DFT results

Crystal & Space group & Theory & Result \\
\hline
ordered W$_{0.75}$Mo$_{0.25}$Te$_{1.5}$Se$_{0.5}$ & P$\bar{6}$m2, No. 187 & r2SCAN+rVV10 & m$_{e}$* in the ab plane 0.31 m0 \\
(N$_{2}$H$_{6}$)(H$_{2}$PO$_{4}$)$_{2}$ & P2$_{1}$/c, No. 14 & r2SCAN+rVV10 & electron effective mass at 5° from the normal to the bc plane 0.54 m0; electron effective mass at 5° from the c axis 0.71 m0; b-axis electron effective mass 1.1 m0 \\
Ca2P6O17 & P21 & r²SCAN & electron effective mass m$_{e}$* at 10° from a 0.64 m0; effective mass of electrons in the plane perpendicular to that direction 0.55 m0 \\
C15H12FN3O & P21 & r2SCAN+rVV10 & b-axis electron effective mass 2.5 m0; electron effective mass along [100] 7.0 m0 \\
LiBeBr$_{3}$ & P2$_{1}$/m, No. 11 & r2SCAN+rVV10 & b-axis electron effective mass 0.24 m0; conduction-band effective mass at 20° from [101] 0.88 m0; conduction-band effective mass at 7° from [10$\bar{1}$] 1.6 m0 \\
InUI$_{6}$ & R$\bar{3}$, No. 148 & r2SCAN+U & m$_{e}$* in the ab plane 1.2 m0; effective mass of electrons along the crystallographic c axis 1.1 m0 \\
Ba$_{2}$MgBiAs & Cmc2$_{1}$, No. 36 & r2SCAN+rVV10 & effective mass of electrons along the crystallographic c axis 0.19 m0; electron effective mass along [100] 0.23 m0; b-axis electron effective mass 0.26 m0 \\
Ba$_{4}$OSe$_{2}$S & Imma, No. 74 & r2SCAN+rVV10 & b-axis electron effective mass 0.35 m0; electron effective mass along [100] 0.35 m0; effective mass of electrons along the crystallographic c axis 1.3 m0 \\
Ta2O5 & Cmcm & r²SCAN & electron effective mass along [100] 0.47 m0; effective mass of electrons along the crystallographic c axis 2.7 m0; b-axis electron effective mass 4.5 m0 \\
Bi$_{14}$PdBr$_{16}$ & P$\bar{1}$, No. 2 & r2SCAN+rVV10 & electron effective mass at 3° from the c axis 0.99 m0; effective electron mass at 10° to the b* axis 6.3 m0; electron effective mass at 3° from the normal to the bc plane 13 m0 \\
C$_{20}$H$_{20}$F$_{4}$N$_{8}$O$_{10}$ & P$\bar{1}$, No. 2 & r2SCAN+rVV10 & electron effective mass at 4° from the c axis 2.3 m0; effective electron mass at 10° to the b* axis 10 m0; electron effective mass m$_{e}$* at 12° from a 21 m0 \\
Li$_{4}$Ge$_{9}$O$_{20}$ & C2, No. 5 & r²SCAN & conduction-band effective mass at 17° from [10$\bar{1}$] 0.38 m0; conduction-band effective mass at 11° from [101] 0.41 m0; b-axis electron effective mass 0.42 m0 \\